r2SCAN gives MnInCr4Se8 (F-43m) (at 300 K) a frequency below which heat is carried (50%) of 43 cm-1 and a frequency below which heat is carried (90%) of 104 cm-1. HSE06 predicts that Sc4PdCaNa8O12 (P-1) has a calculated least direct gap of 4.14 eV and a calculated band gap with spin-orbit coupling of 4.04 eV. r2SCAN predicts that ScCrRh6 (P4/mmm) has a Neel temperature of 538 K, a mean field temperature of 659 K, a magnon bandwidth of 255 meV and a fastest magnon speed of 84 km/s. HSE06 predicts that Al4Si3O12 (I-42d) has a calculated band gap of 7.5 eV. r2SCAN+rVV10 gives SiGe(110) deposited on SnO2(110) a work of separation of 2.30 J/m², a shortest distance across of 1.68 Å and an interface dipole of -0.834 eV. r2SCAN gives the diamond(110)–RhGa interface an interface energy of 4.15 J/m². r2SCAN with HSE06 band edges gives S_O in InSiO3 (P-31m) (remark: further charges may be stable) a unpaired electrons (charge +2) of 0.00, a unpaired electrons (charge +1) of 1, a unpaired electrons (charge 0) of 0.00 and a unpaired electrons (charge -2) of 0.00. ensemble Monte Carlo (on r2SCAN's valleys corrected by HSE06) gives B3 AlP a fall of the electrons' velocity between the field of its maximum and twice that field of 14 %, a maximum drift velocity of electrons of 1.53 10⁷ cm/s, a field at which electrons reach 90% of their maximum velocity of 75 kV/cm, an electron mobility along the field by Monte Carlo of 670 cm²/(V s), a mean energy of electrons at 100 kV/cm of 0.156 eV and a mean velocity of electrons over their first 50 nm at 100 kV/cm of 1.47 10⁷ cm/s.